Task: estimate the r2SCAN meta-GGA result for Au7Ge [Fm-3m].
Answer: Fermi-level density of states 0.25 per eV per atom

Q: What does r2SCAN meta-GGA give for NbLaGe [#129]?
A: The Fermi-level density of states is 0.48 per eV per atom.